rhombohedral Rb2O6IBr [R3m] by LDA → unit cell volume (hexagonal axes) 499.3 Å³, number of formula units Z 3, volume per atom 16.64 Å³
orthorhombic Hf2ZrTaN4 [Pmm2] by TM → unit cell volume (8 atoms) 90.73 Å³, volume per atom 11.34 Å³